{"formula": "rutile RuO2 (110) covered by bcc Ta (110)", "xc": "r2SCAN+rVV10", "W_sep [J/m^2]": 4.81, "minimum interfacial distance [Å]": 1.88, "contact potential difference Φ(film) − Φ(substrate) [eV]": -0.44}
{"formula": "R-3 CaPdF6(11-20) on I4/mmm BaO2(001)", "xc": "r2SCAN+rVV10", "W_sep [J/m^2]": 0.59, "minimum interfacial distance [Å]": 2.55, "interfacial dipole [eV]": 2.64}
{"formula": "Pm-3m MgPd(110) on P63/mmc Ti2AlC(0001)", "xc": "r2SCAN+rVV10", "W_sep [J/m^2]": 3.38, "minimum interfacial distance [Å]": 2.52, "contact potential difference Φ(film) − Φ(substrate) [eV]": -0.51}
{"formula": "CdI2 homobilayer", "xc": "r2SCAN+rVV10", "work of separation W_sep [J/m^2]": 0.193, "interfacial shear stiffness [GPa/nm]": 8.2, "gap between the layers' outermost nuclei [Å]": 3.475}
{"formula": "P-3m1 BaMg2As2(0001) on R-3m RbTmO2(0001)", "xc": "r2SCAN+rVV10", "W_sep [J/m^2]": 0.17, "minimum interfacial distance [Å]": 3.61, "interfacial dipole [eV]": 1.16}
{"formula": "trigonal Ag2F (10-10) covered by cubic LaSb (100)", "xc": "r2SCAN+rVV10", "W_sep [J/m^2]": 1.64, "minimum interfacial distance [Å]": 2.26, "contact potential difference Φ(film) − Φ(substrate) [eV]": -1.11}
{"formula": "hexagonal Pd2Si (0001) covered by hexagonal La (0001)", "xc": "r2SCAN+rVV10", "W_sep [J/m^2]": 3.14, "minimum interfacial distance [Å]": 2.99, "contact potential difference Φ(film) − Φ(substrate) [eV]": -1.15}
{"formula": "orthorhombic ScGe (010) covered by cubic RuAl (110)", "xc": "r2SCAN+rVV10", "W_sep [J/m^2]": 2.98, "minimum interfacial distance [Å]": 2.48, "contact potential difference Φ(film) − Φ(substrate) [eV]": 1.94}